First-principles data

TiTaZnC in R3m by PBEsol -> stiffness matrix element C13 102.1 GPa, stiffness matrix element C33 240.9 GPa, stiffness matrix element C44 74.15 GPa, Drude ħω_p (rms average over x, y and z) 4.034 eV, intraband plasma frequency ω$_{p}$ (E ∥ ab) 4.170 eV, Drude plasma frequency for light polarized along c 3.747 eV
La(TeO$_{2}$)(SO$_{4}$) in P$\bar{4}$2$_{1}$m by r²SCAN+rVV10 -> calculated direct gap E$_{g}$^dir 2.53 eV